DFT results

Ca6PbO8 [Fm-3m, #225] | r2SCAN | conventional cell volume: 882.0 Å³ | number of atoms in the cell: 60 | volume per atom: 14.70 Å³
HfNbO4 [P-4m2] | MACE-MPA-0 (machine-learned potential) | unit cell volume: 66.34 Å³ | number of formula units Z: 1